First-principles data

| compound | symmetry | system | method | remark | effective mass of electrons [m₀] |
|---|---|---|---|---|---|
| BaIn2Se4 | I422 | - | r2SCAN+rVV10 | - | 0.35 |
| Ga8Te5Se3 | Pm | Pm order with 36% unlike pairs | PBEsol+D3(BJ) | - | 0.14 |
| C6H3I3 | P212121 | - | mTASK | doubtful | 3.92 |
| AuBC4N4 | No. 215 | - | DFT-r2SCAN | doubtful | 2.40 |